DFT results

[r2SCAN+rVV10] NH4FeS2 [#12]: formation enthalpy = -0.5 eV per atom
[r2SCAN+rVV10] Li2PtS2 [#71]: formation enthalpy = -1.0 eV per atom
[r²SCAN] RhPS [#29]: crystal density = 6.06 g/cm^3, decomposition energy (negative if stable) = -215 meV/atom, E_coh = 4.80 eV per atom [experiment: RhPS (pyrite type): density = 6.14 g/cm³ (298 K, X-ray density)]
[GGA-PBEsol] NaCl-type NaI: electron band mass = 0.26 m_0
[linear response in PBEsol] TiNbCN [#123]: λ_ep = 0.76
[GGA-PBEsol] NbWC [#129], Zr_Nb, 1 in 8: electronic density of states near the Fermi level (within about 0.4 eV) = 0.450 states/eV per atom
[HSE06 defect energies with PBEsol corrections] CuAlO2 (dopant: Mg, doping density: 10^17.5/cm³, growth: 1100 °C at anion share 0.8 and Cu share 1): compensating charge density (log10 of the value in cm⁻³) = 12.83, supersaturation in energy terms = -0.833 eV
[r²SCAN] TiTaGe2 [#123]: electronic density of states near the Fermi level (within about 0.2 eV) = 0.559 states/eV per atom, avg. Fermi velocity v_F = 4.412 10⁵ m/s, polycrystalline shear modulus in the Voigt-Reuss-Hill approximation = 62.26 GPa, polycrystalline Young's modulus (Hill) = 162.8 GPa, second-order elastic constant C11 = 219.8 GPa, second-order elastic constant C12 = 151.1 GPa